Computed values

Compound; Space group; measured; Functional; Theoretical band gap [eV]
TiO2(H); -; TiO2 (anatase, I41/amd): band gap = 3.28 eV (commercial powder, 9 m2/g); DD-r²SCANH; 4.78
RbZn2InO4; R-3m; -; hybrid DFT (HSE06); 2.99